Simulation summary

Calculations on LaPt3S4 (space group Pm-3n) with DFT-r2SCAN yield an avg. Bader charge (La) of 1.91 e, an avg. Bader charge (Pt) of 0.18 e and an avg. Bader charge (S) of -0.61 e.
Calculations on rhombohedral SrIr2Zn (space group #166) with DFT-r2SCAN yield a total spin magnetization with SOC of 0.27 μB per formula unit.
Calculations on rock-salt YSb (space group Fm-3m) with HSE06+D3 yield an isotropic shear modulus of 44.1 GPa, an isotropic modulus of elasticity E of 109 GPa, an isotropic Poisson's ratio of 0.241, a c11 of 183 GPa, a c12 of 14.3 GPa and a c13 of 14.3 GPa.
Calculations on RbHgF3(100) with a Hf2Si(001) overlayer with r²SCAN+rVV10 yield a minimum distance across the interface d_min of 2.04 Å and an interface dipole barrier of 0.45 eV.